Computed values

[HSE06 + spin-orbit coupling] CsAu3Se2 (P-3m1), electrons: max. power factor/τ (Seebeck magnitude ≥ 100 μV/K, T = 300 K) = 12 ×10¹⁰ W/(m K² s)
[r2SCAN+U] rhombohedral RbNa2CeF6 (R3, no. 146): V/N = 16.6 Å³ per atom
[r2SCAN] orthorhombic La2Ir2Cu (Immm, no. 71): SC gap = 0.25 meV, relative width of the superconducting gap distribution = 79 %, London magnetic penetration depth = 62 nm, superconducting coherence length = 250 nm, electronic specific heat coefficient γ including electron-phonon enhancement = 11 mJ/(K² mol of formula units), density of states at the Fermi level for both spins = 0.56 per eV per atom
[r2SCAN] cubic ScNi2Al (Fm-3m, no. 225): maximum phonon energy = 42 meV
[r2SCAN] SrPb2O2Se (P21/m): RMS atomic displacement (Sr, a axis, 298 K) = 0.114 Å, rms vibrational amplitude of Sr in the b direction at 298 K = 0.113 Å, rms vibrational amplitude of strontium in the c direction at 298 K = 0.110 Å, RMS atomic displacement (Pb, a axis, 298 K) = 0.113 Å, rms vibrational amplitude of Pb in the b direction at 298 K = 0.100 Å, rms vibrational amplitude of lead in the c direction at 298 K = 0.134 Å
[HSE06] orthorhombic VCrW (Fmm2, no. 42): DOS near EF (about ±0.4 eV) = 0.406 states/eV per atom, highest zone-center phonon frequency of the computed cell = 372.6 1/cm, enthalpy of mixing ΔH_mix from the I4/mmm end members V2W and Cr2W = -96.81 meV/atom
[CHGNet 0.3.0 (machine-learned potential)] tetragonal Al4AsS3 (I4/mmm, no. 139): softest optical mode frequency at q = 0 (negative if unstable) = -335.8 1/cm
[r2SCAN+rVV10] CsCeHgTe3 (Cmcm): energy above the hull (EAH) = 0.0 meV/atom, cohesive energy of the solid = 3.44 eV/atom, crystal density = 6.18 g/cm^3, E_form (SOC) = -1.219 eV/atom
[r2SCAN+rVV10] cubic sodium bromide (110)/cubic titanium cobalt antimonide (110), lattice match 3: interface separation energy = 0.568 J/m2, closest atomic contact across the interface = 2.49 Å, dipole-induced potential shift at the interface = -1.78 eV
[r2SCAN + spin-orbit coupling] tetragonal AcOBr (P4/nmm, no. 129), n-type conduction: thermoelectric power (TEP) at 300 K with doping of 1e+18 per cubic centimetre = -410 μV K⁻¹, thermoelectric power (TEP) at 300 K with doping of 1e+19 per cubic centimetre = -219 μV K⁻¹, thermoelectric power (TEP) at 300 K with doping of 1e+20 per cubic centimetre = -71 μV K⁻¹
[r2SCAN+rVV10] non-crystalline In31.5Zn5.2Sn3.6O59.7 (remark: a learned potential made the glass; this method failed its lab check; its conductivities tend to be low): κAF at 300 K = 0.817 W/m·K, thermal diffusivity (300 K) = 0.324 mm²/s
[r2SCAN] orthorhombic Sr6Ga2Bi (Immm, no. 71): E_form = -0.49 eV/atom